First-principles data

crystal & symmetry & case & theory & remark & result \\
\hline
Pd(NO$_3$)$_2$ & #14 & mobile electrons & HSE06 + spin-orbit coupling & The electrons are so heavy that they may hop rather than move in bands, which the calculation assumes & Seebeck coefficient at 300 K (doping 1e+18 per cm³) -810 μV/K; Seebeck coefficient at 300 K (doping 1e+19 per cm³) -611 μV/K; Seebeck coefficient at 300 K (doping 1e+20 per cm³) -412 μV/K; Seebeck coefficient at 300 K (doping 1e+21 per cm³) -211 μV/K \\
La4Ga2O9 & P21/c & holes & r2SCAN + spin-orbit coupling & The holes are so heavy that they may hop rather than move in bands, which the calculation assumes & Seebeck coefficient at 300 K (doping 1e+18 per cm³) 763 μV/K; Seebeck coefficient at 300 K (doping 1e+19 per cm³) 565 μV/K; Seebeck coefficient at 300 K (doping 1e+20 per cm³) 367 μV/K; Seebeck coefficient at 300 K (doping 1e+21 per cm³) 174 μV/K \\
Ba4BiSbO & I4mm & electrons & r2SCAN + spin-orbit coupling & The undoped crystal's own electrons and holes change the coefficient by 10 μV/K or more up to 10¹⁸ per cm³ at 900 K, and the second set's often at heavier doping and lower temperature too. Those values hang on the gap, and on giving electrons and holes the same relaxation time. r2SCAN usually makes a gap too narrow. HSE06 gives these bands a gap of 0.70 eV & Seebeck coefficient at 300 K (doping 1e+18 per cm³) -328 μV/K; Seebeck coefficient at 300 K (doping 1e+19 per cm³) -150 μV/K; Seebeck coefficient at 300 K (doping 1e+20 per cm³) -45 μV/K; Seebeck coefficient at 300 K (doping 1e+21 per cm³) -35 μV/K \\
LaCuOSe & #129 & mobile electrons & r2SCAN + spin-orbit coupling & - & Seebeck coefficient at 300 K (doping 1e+18 per cm³) -468 μV/K; Seebeck coefficient at 300 K (doping 1e+19 per cm³) -274 μV/K; Seebeck coefficient at 300 K (doping 1e+20 per cm³) -105 μV/K; Seebeck coefficient at 300 K (doping 1e+21 per cm³) -27 μV/K \\
Ga$_2$Si$_2$O$_7$ & #14 & mobile electrons & r2SCAN + spin-orbit coupling & - & Seebeck coefficient at 300 K (doping 1e+18 per cm³) -378 μV/K; Seebeck coefficient at 300 K (doping 1e+19 per cm³) -189 μV/K; Seebeck coefficient at 300 K (doping 1e+20 per cm³) -56 μV/K \\
zinc tantalum oxide (Zn$_3$Ta$_2$O$_8$) & #15 & hole carriers & r2SCAN + spin-orbit coupling & The holes are so heavy that they may hop rather than move in bands, which the calculation assumes & Seebeck coefficient at 300 K (doping 1e+18 per cm³) 763 μV/K; Seebeck coefficient at 300 K (doping 1e+19 per cm³) 564 μV/K; Seebeck coefficient at 300 K (doping 1e+20 per cm³) 366 μV/K; Seebeck coefficient at 300 K (doping 1e+21 per cm³) 172 μV/K \\
ordered Mg$_{0.5}$Hg$_{0.5}$O & #166 & hole carriers & HSE06 + spin-orbit coupling & - & Seebeck coefficient at 300 K (doping 1e+18 per cm³) 622 μV/K; Seebeck coefficient at 300 K (doping 1e+19 per cm³) 426 μV/K; Seebeck coefficient at 300 K (doping 1e+20 per cm³) 246 μV/K; Seebeck coefficient at 300 K (doping 1e+21 per cm³) 115 μV/K \\
LiNbO2 & P63/mmc & holes & r2SCAN + spin-orbit coupling & - & Seebeck coefficient at 300 K (doping 1e+18 per cm³) 465 μV/K; Seebeck coefficient at 300 K (doping 1e+19 per cm³) 271 μV/K; Seebeck coefficient at 300 K (doping 1e+20 per cm³) 106 μV/K; Seebeck coefficient at 300 K (doping 1e+21 per cm³) 27 μV/K \\
Sr(AsF$_6$)F & #2 & mobile electrons & HSE06 + spin-orbit coupling & - & Seebeck coefficient at 300 K (doping 1e+18 per cm³) -482 μV/K; Seebeck coefficient at 300 K (doping 1e+19 per cm³) -287 μV/K; Seebeck coefficient at 300 K (doping 1e+20 per cm³) -116 μV/K; Seebeck coefficient at 300 K (doping 1e+21 per cm³) -30 μV/K \\
Na2O & Fm-3m & holes & HSE06 + spin-orbit coupling & The holes are so heavy that they may hop rather than move in bands, which the calculation assumes & Seebeck coefficient at 300 K (doping 1e+18 per cm³) 915 μV/K; Seebeck coefficient at 300 K (doping 1e+19 per cm³) 717 μV/K; Seebeck coefficient at 300 K (doping 1e+20 per cm³) 518 μV/K; Seebeck coefficient at 300 K (doping 1e+21 per cm³) 321 μV/K \\
pyrochlore La$_2$Sn$_2$O$_7$ & - & mobile electrons & r2SCAN + spin-orbit coupling & - & Seebeck coefficient at 300 K (doping 1e+18 per cm³) -362 μV/K; Seebeck coefficient at 300 K (doping 1e+19 per cm³) -176 μV/K; Seebeck coefficient at 300 K (doping 1e+20 per cm³) -51 μV/K \\
ordered Mg$_{0.75}$Zn$_{0.25}$O & #221 & mobile electrons & r2SCAN + spin-orbit coupling & - & Seebeck coefficient at 300 K (doping 1e+18 per cm³) -341 μV/K; Seebeck coefficient at 300 K (doping 1e+19 per cm³) -157 μV/K; Seebeck coefficient at 300 K (doping 1e+20 per cm³) -43 μV/K \\
tetragonal cesium tetrachloroplatinate (Cs2PtCl4) & P4/mmm & hole transport & r2SCAN + spin-orbit coupling & The holes are so heavy that they may hop rather than move in bands, which the calculation assumes & Seebeck coefficient at 300 K (doping 1e+18 per cm³) 667 μV/K; Seebeck coefficient at 300 K (doping 1e+19 per cm³) 469 μV/K; Seebeck coefficient at 300 K (doping 1e+20 per cm³) 274 μV/K; Seebeck coefficient at 300 K (doping 1e+21 per cm³) 98 μV/K \\
AgGeSbO$_5$ & #15 & hole carriers & HSE06 + spin-orbit coupling & The holes are so heavy that they may hop rather than move in bands, which the calculation assumes & Seebeck coefficient at 300 K (doping 1e+18 per cm³) 729 μV/K; Seebeck coefficient at 300 K (doping 1e+19 per cm³) 531 μV/K; Seebeck coefficient at 300 K (doping 1e+20 per cm³) 336 μV/K; Seebeck coefficient at 300 K (doping 1e+21 per cm³) 163 μV/K \\
In$_2$Ga$_3$As$_3$S$_3$ & #25 & hole carriers & r2SCAN + spin-orbit coupling & - & Seebeck coefficient at 300 K (doping 1e+18 per cm³) 563 μV/K; Seebeck coefficient at 300 K (doping 1e+19 per cm³) 367 μV/K; Seebeck coefficient at 300 K (doping 1e+20 per cm³) 191 μV/K; Seebeck coefficient at 300 K (doping 1e+21 per cm³) 52 μV/K \\
AgMg2InS4 & I-42m & holes & HSE06 + spin-orbit coupling & - & Seebeck coefficient at 300 K (doping 1e+18 per cm³) 648 μV/K; Seebeck coefficient at 300 K (doping 1e+19 per cm³) 451 μV/K; Seebeck coefficient at 300 K (doping 1e+20 per cm³) 262 μV/K; Seebeck coefficient at 300 K (doping 1e+21 per cm³) 118 μV/K \\
BaAgSF & P4/nmm & electrons & HSE06 + spin-orbit coupling & - & Seebeck coefficient at 300 K (doping 1e+18 per cm³) -377 μV/K; Seebeck coefficient at 300 K (doping 1e+19 per cm³) -189 μV/K; Seebeck coefficient at 300 K (doping 1e+20 per cm³) -58 μV/K \\
lithium gold sulfide (Li$_3$AuS$_2$) & #72 & mobile electrons & r2SCAN + spin-orbit coupling & - & Seebeck coefficient at 300 K (doping 1e+18 per cm³) -441 μV/K; Seebeck coefficient at 300 K (doping 1e+19 per cm³) -248 μV/K; Seebeck coefficient at 300 K (doping 1e+20 per cm³) -90 μV/K; Seebeck coefficient at 300 K (doping 1e+21 per cm³) -16 μV/K \\
ScAlTeO$_6$ & #163 & hole carriers & HSE06 + spin-orbit coupling & - & Seebeck coefficient at 300 K (doping 1e+18 per cm³) 762 μV/K; Seebeck coefficient at 300 K (doping 1e+19 per cm³) 564 μV/K; Seebeck coefficient at 300 K (doping 1e+20 per cm³) 366 μV/K; Seebeck coefficient at 300 K (doping 1e+21 per cm³) 173 μV/K \\
antifluorite Rb2Se & Fm-3m & electrons & r2SCAN + spin-orbit coupling & - & Seebeck coefficient at 300 K (doping 1e+18 per cm³) -353 μV/K; Seebeck coefficient at 300 K (doping 1e+19 per cm³) -168 μV/K; Seebeck coefficient at 300 K (doping 1e+20 per cm³) -47 μV/K \\
AuAsSe & #29 & hole carriers & HSE06 + spin-orbit coupling & - & Seebeck coefficient at 300 K (doping 1e+18 per cm³) 549 μV/K; Seebeck coefficient at 300 K (doping 1e+19 per cm³) 352 μV/K; Seebeck coefficient at 300 K (doping 1e+20 per cm³) 169 μV/K; Seebeck coefficient at 300 K (doping 1e+21 per cm³) 36 μV/K \\
SrHI & #129 & mobile electrons & HSE06 + spin-orbit coupling & - & Seebeck coefficient at 300 K (doping 1e+18 per cm³) -446 μV/K; Seebeck coefficient at 300 K (doping 1e+19 per cm³) -253 μV/K; Seebeck coefficient at 300 K (doping 1e+20 per cm³) -104 μV/K; Seebeck coefficient at 300 K (doping 1e+21 per cm³) -33 μV/K \\
rosenhahnite (Ca$_3$Si$_3$O$_8$(OH)$_2$) & - & hole carriers & r2SCAN + spin-orbit coupling & The holes are so heavy that they may hop rather than move in bands, which the calculation assumes & Seebeck coefficient at 300 K (doping 1e+18 per cm³) 683 μV/K; Seebeck coefficient at 300 K (doping 1e+19 per cm³) 485 μV/K; Seebeck coefficient at 300 K (doping 1e+20 per cm³) 286 μV/K; Seebeck coefficient at 300 K (doping 1e+21 per cm³) 85 μV/K \\
lanthanum phosphide (LaP$_7$) & #14 & hole carriers & HSE06 + spin-orbit coupling & - & Seebeck coefficient at 300 K (doping 1e+18 per cm³) 616 μV/K; Seebeck coefficient at 300 K (doping 1e+19 per cm³) 418 μV/K; Seebeck coefficient at 300 K (doping 1e+20 per cm³) 230 μV/K; Seebeck coefficient at 300 K (doping 1e+21 per cm³) 76 μV/K \\
Cd(N2H5)2(SO4)2 & P-1 & electrons & HSE06 + spin-orbit coupling & - & Seebeck coefficient at 300 K (doping 1e+18 per cm³) -472 μV/K; Seebeck coefficient at 300 K (doping 1e+19 per cm³) -277 μV/K; Seebeck coefficient at 300 K (doping 1e+20 per cm³) -108 μV/K; Seebeck coefficient at 300 K (doping 1e+21 per cm³) -25 μV/K \\
barium gallium oxide (BaGa$_2$O$_4$) & #40 & hole carriers & HSE06 + spin-orbit coupling & - & Seebeck coefficient at 300 K (doping 1e+18 per cm³) 683 μV/K; Seebeck coefficient at 300 K (doping 1e+19 per cm³) 486 μV/K; Seebeck coefficient at 300 K (doping 1e+20 per cm³) 296 μV/K; Seebeck coefficient at 300 K (doping 1e+21 per cm³) 137 μV/K \\
barium zirconium oxide (BaZrO$_3$) & #74 & mobile electrons & r2SCAN + spin-orbit coupling & - & Seebeck coefficient at 300 K (doping 1e+18 per cm³) -523 μV/K; Seebeck coefficient at 300 K (doping 1e+19 per cm³) -328 μV/K; Seebeck coefficient at 300 K (doping 1e+20 per cm³) -157 μV/K; Seebeck coefficient at 300 K (doping 1e+21 per cm³) -51 μV/K \\
zirconium palladium germanide (ZrPdGe) & #62 & mobile electrons & r2SCAN + spin-orbit coupling & The undoped crystal's own electrons and holes change the coefficient by 10 μV/K or more up to 10²⁰ per cm³ at 300 K, up to 10²¹ at 600 K and up to 10²¹ at 900 K, and the second set's often at heavier doping and lower temperature too. Those values hang on the overlap, and on giving electrons and holes the same relaxation time. HSE06 gives these bands no gap & Seebeck coefficient at 300 K (doping 1e+18 per cm³) -24 μV/K; Seebeck coefficient at 300 K (doping 1e+19 per cm³) -26 μV/K; Seebeck coefficient at 300 K (doping 1e+20 per cm³) -33 μV/K; Seebeck coefficient at 300 K (doping 1e+21 per cm³) -41 μV/K \\
La2Si2O7 & P21/c & electrons & r2SCAN + spin-orbit coupling & - & Seebeck coefficient at 300 K (doping 1e+18 per cm³) -447 μV/K; Seebeck coefficient at 300 K (doping 1e+19 per cm³) -253 μV/K; Seebeck coefficient at 300 K (doping 1e+20 per cm³) -94 μV/K \\
SrZnOSe & #186 & hole carriers & r2SCAN + spin-orbit coupling & - & Seebeck coefficient at 300 K (doping 1e+18 per cm³) 448 μV/K; Seebeck coefficient at 300 K (doping 1e+19 per cm³) 258 μV/K; Seebeck coefficient at 300 K (doping 1e+20 per cm³) 115 μV/K; Seebeck coefficient at 300 K (doping 1e+21 per cm³) 48 μV/K \\
yttrium molybdenum nitride (YMoN$_3$) & #40 & hole carriers & HSE06 + spin-orbit coupling & - & Seebeck coefficient at 300 K (doping 1e+18 per cm³) 656 μV/K; Seebeck coefficient at 300 K (doping 1e+19 per cm³) 458 μV/K; Seebeck coefficient at 300 K (doping 1e+20 per cm³) 270 μV/K; Seebeck coefficient at 300 K (doping 1e+21 per cm³) 116 μV/K \\
Ba$_2$TbSbO$_6$ & #225 & hole carriers & r2SCAN + spin-orbit coupling & - & Seebeck coefficient at 300 K (doping 1e+18 per cm³) 751 μV/K; Seebeck coefficient at 300 K (doping 1e+19 per cm³) 553 μV/K; Seebeck coefficient at 300 K (doping 1e+20 per cm³) 356 μV/K; Seebeck coefficient at 300 K (doping 1e+21 per cm³) 168 μV/K \\